First-principles data

Q: What does r²SCAN+rVV10 give for K2PtP2 in Cmcm?
A: The cell volume V (20 atoms) is 480.6 Å³.

Task: estimate the r2SCAN result for ThPt₂Zn₄ in P4₂/mnm, tetragonal.
Answer: unit cell volume (14 atoms) 242.2 Å³ and volume per atom 17.30 Å³

Q: What does MACE-MPA-0 (machine-learned potential) give for CaZrZnGa in F-43m, cubic?
A: The conventional cell volume is 328.2 Å³, the number of formula units Z is 4 and the volume per atom is 20.51 Å³.

Q: What does PBEsol give for IrRu2NiAl4 in Pmm2?
A: The volume of the conventional unit cell is 103.3 Å³, the number of formula units Z is 1 and the volume per atom is 12.91 Å³.

Q: What does r2SCAN give for MgAl₆SiC₄O₄ in F-43m, cubic?
A: The unit cell volume (64 atoms) is 711.0 Å³.

Q: What does LDA give for PbSn₂Te₃ in Immm, orthorhombic?
A: The conventional cell volume (Z = 2) is 374.9 Å³.

Task: estimate the PET-OMAD-S (machine-learned potential) result for Zn₂SSe in R3m, rhombohedral.
Answer: unit-cell volume (hexagonal axes) 249.0 Å³ and number of formula units Z 3

Task: estimate the r2SCAN result for UAu2Al2 in P4/nmm.
Answer: unit cell volume (Z = 2) 199.2 Å³